First-principles data

Hole carriers in monoclinic Ge2Sb2Te5 (Cm, monoclinic) was studied in HSE06+SOC, where its thermopower S with 1e+18 carriers/cm³ at room temperature equals -23 uV/K, its thermopower S with 1e+19 carriers/cm³ at room temperature equals -10 uV/K, its thermopower S with 1e+20 carriers/cm³ at room temperature equals 65 uV/K and its thermopower S with 1e+21 carriers/cm³ at room temperature equals 43 uV/K.
Within r²SCAN, trigonal Bi2In4S9 (bismuth indium sulfide) (P-3c1, trigonal) (at 300 K) is found to have a heat-carrier mean free path (median) of 40 nm, a median speed of heat-carrying phonons of 1.9 km/s and a median lifetime of heat-carrying phonons of 19 ps.